Calculated properties

crystal & symmetry & method & volume of the conventional unit cell [Å³] & number of atoms in the cell \\
\hline
Fe2CoCuB4 & Imm2 & MACE-MPA-0 (machine-learned potential) & 126.2 & 16 \\